Calculated properties

LaLuIr₄ (F4̄3m, no. 216)
functional: r2SCAN, from the Fermi surface
⟨ħω_p⟩: 2.20 eV

SrPt2 (Fd-3m)
functional: r2SCAN, from the Fermi surface
⟨ħω_p⟩: 4.44 eV